Compound; Space group; Case; Functional; Remark; Result
lanthanum palladium silicide (LaPdSi); P6₃/mmc; (112̄0) surface, 4.2 Å thick; r²SCAN; -; "mean NN distance 2.588 Å; height difference between the highest and lowest nuclei in the film 1.989 Å; shortest interatomic distance d_min 2.355 Å"
Ag₂Zn₂Sn intermetallic; P4/mbm; (100) surface, 7.8 Å thick; GGA-PBEsol; -; "mean NN distance 2.693 Å; height difference between the highest and lowest nuclei in the film 6.370 Å; shortest interatomic distance d_min 2.595 Å"
AuPd intermetallic; Pmma; using the AuAg cell parameters; r²SCAN; -; "mean NN distance 2.851 Å; average distance from the Pd site to its 12 nearest neighbors 2.908 Å"
SrSO₄; I4₁/amd; using the CaSO₄ cell parameters; r²SCAN; -; "mean NN distance 1.618 Å; average distance from the Sr site to its 8 nearest neighbors 2.442 Å"
calcium aluminum antimonide (CaAl₂Sb); P4/mmm; using the CaIn₂Sb cell parameters; r²SCAN; doubtful: the k-mesh, or the interpolation on it, may be too coarse; mean NN distance 3.209 Å
magnesium zirconium antimonide (MgZrSb); -; thin (100)-oriented layer, slab thickness of about 11 Å, indexed in the ordered cell, Mg atoms nearest the surface replaced with Zn; GGA-PBEsol; -; "mean NN distance 2.923 Å; vertical height h between the lowest and highest atoms 8.825 Å; d_NN between a substituted site and the rest of the film 2.903 Å"
MnSbO₂I; P2₁/m; using the CdSbO₂I cell parameters; GGA-PBEsol; -; "mean NN distance 2.315 Å; average distance from the Mn site to its 4 nearest neighbors 2.209 Å"
IrRh2CoAl4; R-3m; (10-10) surface, 6.0 Å film; r²SCAN; -; "mean NN distance 2.469 Å; height difference between the highest and lowest nuclei in the film 4.848 Å; shortest interatomic distance d_min 2.392 Å"